DFT results

TiGa2 [Cmmm, #65], under uniaxial strain of -2.4% in the [010] direction by WC → density of states within about 0.2 eV of the Fermi energy 0.384 states/eV per atom
NpCuPO [P4/nmm] by DFT (LDA) → density of states within about 0.2 eV of the Fermi energy 1.363 states/eV per atom, spin polarisation in the vicinity of the Fermi level 95.72 %, highest spin magnetic moment among all atomic sites 3.134 μB
TiNbRu3Al3 [Pmm2, #25] by BLYP → density of states within about 0.2 eV of the Fermi energy 0.742 states/eV per atom
Ti3PtSi4 [Pm], +1.5% uniaxial strain along [001] by DFT (r2SCAN) → density of states within about 0.2 eV of the Fermi energy 0.548 states/eV per atom, total energy per atom referenced to zero strain 0.721 meV/atom, stress along the uniaxial loading direction (positive for tension) 1.175 GPa
Ca2In [P-62m] by BEEF-vdW (remark: doubtful) → density of states within about 0.2 eV of the Fermi energy 0.623 states/eV per atom
NiAu2 [C2/m, #12] by hybrid DFT (HSE06) → density of states within about 0.2 eV of the Fermi energy 0.247 states/eV per atom, spin polarisation in the vicinity of the Fermi level -14.26 %, highest spin magnetic moment among all atomic sites 0.960 μB
MnFePdNi [P2/m, #10] by DFT (r2SCAN) (remark: not the ground state) → density of states within about 0.2 eV of the Fermi energy 0.607 states/eV per atom, Fermi-surface average of v_F 3.775 10⁵ m/s, spin polarisation in the vicinity of the Fermi level -57.64 %, polycrystalline shear modulus in the Voigt-Reuss-Hill approximation 62.08 GPa, Young's modulus E in the Hill approximation 164.2 GPa, highest spin magnetic moment among all atomic sites 3.989 μB
AgCu2 [Cmcm, #63] by r2SCAN+rVV10 → density of states within about 0.2 eV of the Fermi energy 0.290 states/eV per atom